Simulation summary

r²SCAN predicts that YGa4 [Imma] has a real part of the relative permittivity at 633 nm of -20 and an imaginary part of the dielectric function at 633 nm of 40.
HSE gives orthorhombic CuGa<sub>2</sub>O(SeO<sub>3</sub>)<sub>3</sub> [No. 53] a computed smallest direct gap of 3.41 eV.